First-principles data

## YP (space group Fm-3m)
PET-OMat-S (machine-learned potential) results
unit cell volume: 182.5 Å³
number of formula units Z: 4
volume per atom: 22.81 Å³

## YTcSi (space group P4/nmm)
DFT-PBEsol results
unit cell volume (6 atoms): 116.2 Å³
volume per atom: 19.36 Å³